DFT results

La2Pt8NiPd [P-6m2, no. 187] | r2SCAN+rVV10 | volume of the conventional unit cell: 215.7 Å³ | number of atoms in the cell: 12 | volume per atom: 17.97 Å³
Co3NiN [Pm-3m, no. 221] | r²SCAN | volume of the conventional unit cell (5 atoms): 50.70 Å³
Ta2MoCN2 [Pm, no. 6] | GGA-PBEsol | volume of the conventional unit cell: 66.79 Å³ | number of formula units Z: 1
Ti5Mo [P-3m1] | LDA | volume of the conventional unit cell: 93.00 Å³ | number of atoms in the cell: 6
Hf3TiPoTe [P4mm, no. 99] | r2SCAN+D4 | volume of the conventional unit cell: 148.9 Å³ | number of formula units Z: 1
K4Au2PBi [Amm2, no. 38] | GGA-PBEsol | volume of the conventional unit cell (Z = 2): 499.8 Å³ | volume per atom: 31.24 Å³
antiperovskite Ca3PbO | r²SCAN | volume of the conventional unit cell: 113.8 Å³ | number of formula units Z: 1 | volume per atom: 22.76 Å³
In2TaO5 [I4/m] | r²SCAN | volume of the conventional unit cell: 1848 Å³ | number of atoms in the cell: 128 | volume per atom: 14.44 Å³